Simulation summary

* Zr3Cu3C [Fd-3m]: r2SCAN meta-GGA unscreened Drude plasma energy 2.30 eV, lowest plasmon excitation energy 15.70 eV, −ε1/ε2 at 633 nm 0.25, fraction of incident sunlight absorbed by an opaque specimen 40 %, luminous transmittance of a 10 nm thick film 27 %, interband ε2 averaged over 800–2500 nm 45
* MgAg5Au6 [Cmmm]: r2SCAN meta-GGA optical dielectric constant (real part, 633 nm) -15, dielectric loss factor ε″ at 633 nm wavelength 4.0